WTe2/ZrS2 bilayer | r2SCAN+rVV10 (remark: unreliable, as it has next to no gap) | binding energy E_b 16.0 meV/Å^2 | interlayer spacing 3.56 Å | interface dipole energy -0.286 eV
WSeS/MoSe2 bilayer | r2SCAN+rVV10 | binding energy E_b 17.45 meV/Å^2 | interlayer spacing 3.47 Å | interface dipole energy 0.031 eV
GeBi2Te4/PtSe2 bilayer | r2SCAN+rVV10 | binding energy E_b 14.99 meV/Å^2 | interlayer spacing 3.465 Å | interface dipole energy -0.132 eV
WSTe/MoSeS bilayer | r2SCAN+rVV10 (remark: unreliable, as it has next to no gap) | binding energy E_b 18.63 meV/Å^2 | interlayer spacing 3.634 Å | interface dipole energy -0.331 eV
WSi2N4/CdPSe3 bilayer | r2SCAN+rVV10 | binding energy E_b 15.84 meV/Å^2 | interlayer spacing 3.403 Å | interface dipole energy -0.102 eV
WSeS on PdS2 | r2SCAN+rVV10 | binding energy E_b 16.54 meV/Å^2 | interlayer spacing 3.247 Å | interface dipole energy 0.035 eV
PtS2/MoSSe bilayer | r2SCAN+rVV10 | binding energy E_b 16.3 meV/Å^2 | interlayer spacing 3.43 Å | interface dipole energy 0.0982 eV
InSe/PbI2 bilayer | r2SCAN+rVV10 | binding energy E_b 9.51 meV/Å^2 | interlayer spacing 3.63 Å | interface dipole energy 0.0534 eV
MgCl2/GeSe bilayer | r2SCAN+rVV10 | binding energy E_b 11.7 meV/Å^2 | interlayer spacing 3.49 Å | interface dipole energy -0.137 eV
GaS/In2Se3-oct bilayer | r2SCAN+rVV10 | binding energy E_b 12.5 meV/Å^2 | interlayer spacing 3.47 Å | interface dipole energy -0.123 eV
MgAl2Se4 on WS2 | r2SCAN+rVV10 | binding energy E_b 14.36 meV/Å^2 | interlayer spacing 3.602 Å | interface dipole energy -0.074 eV
MoO3/MgAl2S4 bilayer | r2SCAN+rVV10 (remark: unreliable, as it has next to no gap) | binding energy E_b 11.4 meV/Å^2 | interlayer spacing 3.03 Å
In2Se3-tet/HfS2 bilayer | r2SCAN+rVV10 | binding energy E_b 13.0 meV/Å^2 | interlayer spacing 3.37 Å | interface dipole energy -0.102 eV
BiTeI/Mo0.75W0.25S2 bilayer | r2SCAN+rVV10 | binding energy E_b 13.60 meV/Å^2 | interlayer spacing 3.532 Å | interface dipole energy -0.055 eV
ZrSSe/Mo0.25W0.75Te2 bilayer | r2SCAN+rVV10 (remark: unreliable, as it has next to no gap) | binding energy E_b 15.9 meV/Å^2 | interlayer spacing 3.66 Å | interface dipole energy 0.226 eV
MoSTe on GaSe | r2SCAN+rVV10 | binding energy E_b 14.67 meV/Å^2 | interlayer spacing 3.706 Å | interface dipole energy -0.055 eV
PtSTe/Mo0.25W0.75S2 bilayer | r2SCAN+rVV10 | binding energy E_b 16.1 meV/Å^2 | interlayer spacing 3.66 Å | interface dipole energy -0.0960 eV
SnS/PtS2 bilayer | r2SCAN+rVV10 | binding energy E_b 19.74 meV/Å^2 | interlayer spacing 3.184 Å | interface dipole energy -0.403 eV
CdCl2/CdI2 bilayer | r2SCAN+rVV10 | binding energy E_b 8.81 meV/Å^2 | interlayer spacing 3.61 Å | interface dipole energy -0.0204 eV
GaGeTe/PbI2 bilayer | r2SCAN+rVV10 | binding energy E_b 9.92 meV/Å^2 | interlayer spacing 3.80 Å
PbO/GeH bilayer | r2SCAN+rVV10 | binding energy E_b 7.23 meV/Å^2 | interlayer spacing 2.90 Å | interface dipole energy -0.0324 eV
GaSe/Sb2Te2Se bilayer | r2SCAN+rVV10 | binding energy E_b 13.37 meV/Å^2 | interlayer spacing 3.647 Å | interface dipole energy -0.033 eV
SnS2/In2Se3-oct bilayer | r2SCAN+rVV10 | binding energy E_b 12.26 meV/Å^2 | interlayer spacing 3.45 Å | interface dipole energy -0.031 eV